RbAgCmTe3 [#63] by r²SCAN+rVV10 => minimum Ag–Te interatomic distance 2.77 Å, nearest-neighbour distance d(Cm–Te) 3.10 Å, minimum Rb–Te interatomic distance 3.63 Å
cesium calcium chloride CsCa2Cl5 [#71] by r²SCAN+rVV10 => minimum Ca–Cl interatomic distance 2.71 Å, minimum Cs–Cl interatomic distance 3.51 Å